When Ba2ZrSnO6 (Fm-3m) is calculated with RPA@r2SCAN (remark: doubtful: the cell and its end members may not have kept one structure), the energy relative to the composition-weighted average of BaSnO₃ and BaZrO₃ in their Pm3̄m forms is -28.17 meV per atom.